Computed values

Ru5Ir (space group Cm) was studied in r²SCAN, where its L* value equals 87, its CIELAB a* (+ red, − green) equals -2, its b* (CIELAB color) equals -2 and its CIELAB chroma C* equals 3.